First-principles data

Compound	Symmetry	Case	Functional	Remark	Result
BaSrY2Se6	Cm, no. 8	-	GGA-PBEsol	-	lowest ω_opt(Γ) (< 0 if imaginary) 48.15 cm⁻¹; mean high-frequency relative permittivity 6.973; polarization-averaged long-wavelength refractive index 2.641
Zn2TiO4	P4322	Ti vacancy	r2SCAN with HSE06 band edges	further charges may be stable	no. of unpaired electrons for defect charge -3 1; no. of unpaired electrons for defect charge -4 0.00
Nb3VP4	P3m1, no. 156	-	HSE	-	bulk modulus B 191 GPa
Zr3CBiN	P-3m1, no. 164	-	r²SCAN	-	Bi 6p PDOS per atom integrated over occupied states 3.3; barycentre of the filled part of the Bi 6p band referenced to the Fermi energy -3.69 eV; N 2p PDOS per atom integrated over occupied states 4.1; barycentre of the filled part of the N 2p band referenced to the Fermi energy -5.27 eV
TmAgTe2	P-42_1m, no. 113	-	r²SCAN	-	ordinary refractive index 3.185; refractive index for light polarized along the c axis 3.051
Fe3Co	Imma, no. 74	-	r²SCAN	-	worst-axis ρ_0λ 12.1 ×10⁻¹⁶ Ω m²; spin polarization of the current 68 %
C4H5N3	C2/c, no. 15	-	r2SCAN+rVV10 shifted to the HSE06 gap	-	refractive index (589 nm, 41° from c) 1.55; RI at 589 nm (vibration direction 11° from a) 1.98; refractive index along the b axis at 589 nm 2.17
Li2RhSi2	R-3m	-	r²SCAN	-	mean Bader atomic volume of lithium 3.0 Å3; mean Bader atomic volume of rhodium 21.4 Å3; mean Bader atomic volume of silicon 17.2 Å3
BaCuAg	I-4m2	-	r²SCAN	-	mean Bader atomic volume of barium 28.8 Å3; mean Bader atomic volume of copper 23.9 Å3; mean Bader atomic volume of silver 29.4 Å3
ScCoB4	Pbam, no. 55	-	r²SCAN	-	ΔE_f -0.65 eV per atom
RaAl2Sb2O7	R32, no. 155	-	r²SCAN	-	E_above_hull 0.0 meV per atom; atomization energy per atom 5.34 eV per atom; density 4.95 g cm⁻³; formation energy E_f calculated with spin–orbit coupling (SOC) -2.528 eV per atom
Y2FeIn8	P4/mmm, no. 123	-	r²SCAN	-	In 5p PDOS per atom integrated over occupied states 2.0; barycentre of the filled part of the In 5p band referenced to the Fermi energy -3.28 eV
Rb2NaP	P63/mmc	-	PET-OMAD-S (machine-learned potential)	-	cell volume per atom 33.1 A^3/atom
BaAgAs	P6_3/mmc, no. 194	barium-on-silver antisite, in the growth that favours it most	r2SCAN+rVV10 with HSE06 band edges	-	formation energy (charge +1, Fermi level at VBM) 1.75 eV; formation energy (charge 0, Fermi level at VBM) 2.43 eV
YNi4As2	P42/mnm	-	r²SCAN	-	average frequency weighted by the Y partial VDOS 157 cm⁻¹; average frequency weighted by the Ni partial VDOS 172 cm⁻¹; average frequency weighted by the As partial VDOS 193 cm⁻¹
413 MAX phase AlTi4N3	-	interstitial nitrogen diffusion, path: the easiest	r2SCAN on a learned potential's paths	-	barrier height for migration 1.90 eV
antifluorite potassium hexachlororhenate(IV)	-	-	evGW@r2SCAN	not the ground state	theoretical E_gap 4.63 eV
MgPd2Ga	Fm-3m, no. 225	-	r²SCAN	-	elastic constant C11 151 GPa; elastic constant C12 127 GPa; elastic constant C44 69.0 GPa
Cu2ZnSnS4	I-42m	-	r²SCAN	-	mass-specific heat capacity at 300 K 0.419 J/(g K)
disodium chromate (Na2CrO4)	Cmcm, no. 63	-	r²SCAN	-	m_e* 4.30 mₑ
Cu2HgSiTeS3	Cm, no. 8	promethium on the mercury site	r2SCAN with HSE06 band edges	4f levels left out	(+/-) level relative to the valence band maximum 1.09 eV; (+/-) level's depth below the conduction band minimum 0.12 eV
HfCrAs	P-62m	(10-11) surface	r²SCAN	-	work function Φ 4.06 eV
CsAgCl2 (100) surface	P4/nmm, no. 129	12.4 Å film	HSEsol	-	theoretical E_g (direct) 3.973 eV
Pb4STe3	P4/mmm, no. 123	-	HSE	-	theoretical E_g (direct) 0.591 eV
krieselite (Al2GeO4F2)	-	hydrogen at an interstitial site, in the growth that favours it most	r2SCAN with HSE06 band edges	-	formation energy (charge +1, Fermi level at VBM) -2.18 eV; formation energy (charge 0, Fermi level at VBM) 3.45 eV; formation energy (charge -1, Fermi level at VBM) 7.66 eV
BaSr2In6	P6/mmm, no. 191	-	r²SCAN	-	imaginary part of the dielectric constant due to interband transitions at 3 eV 12; imaginary part of the dielectric constant due to interband transitions at 5 eV 5.8
Ti2MnCo	P4/mmm, no. 123	-	r²SCAN	-	Ti 3d PDOS per atom integrated over occupied states 2.9; barycentre of the filled part of the Ti 3d band referenced to the Fermi energy -1.99 eV; Mn 3d PDOS per atom integrated over occupied states 6.0; barycentre of the filled part of the Mn 3d band referenced to the Fermi energy -1.37 eV; Co 3d PDOS per atom integrated over occupied states 7.9; barycentre of the filled part of the Co 3d band referenced to the Fermi energy -2.24 eV
Sr3Ni7N4	Immm, no. 71	-	r²SCAN	-	PDOS(E_F) of strontium 4d orbitals per eV per atom of Sr 0.13; PDOS(E_F) of nickel 3d orbitals per eV per atom of Ni 0.47; PDOS(E_F) of nitrogen 2p orbitals per eV per atom of N 0.22
MgNiRhZn	F-43m	-	r²SCAN	-	bulk modulus B 147 GPa
anosovite-type tritantalum pentanitride	-	ruthenium on the tantalum site, site 8f at 0 0.13 0.56	DD-RSH-CAM	-	(0/-) level relative to the valence band maximum 1.16 eV; (0/-) level's depth below the conduction band minimum 1.20 eV
Y3Zn4Ga4 (100) surface	Immm, no. 71	top layer Y3Zn4Ga4, then Y3Zn4Ga4	r²SCAN	-	work function Φ 4.03 eV
C11H12NO5P	P2_1, no. 4	-	r2SCAN+rVV10	-	m_e* 4.80 mₑ